Computed values

NiB4 (space group R-3m) (-1.6% biaxial strain in the (0001) plane) was studied in r²SCAN, where its strain normal to the (0001) plane equals 1.052 %. BaPdZn2 (space group R-3m, No. 166) (+2.4% (0001) biaxial strain) was studied in r²SCAN, where its strain normal to the (0001) plane equals -1.357 %. LaLiCdAs2 (space group P3m1) (+1.5% biaxial strain in the (0001) plane) was studied in HSE06, where its strain normal to the (0001) plane equals -0.995 %.